Fr2GeCl4 (I4/mmm) by r2SCAN+rVV10 → heat of formation -1.75 eV per atom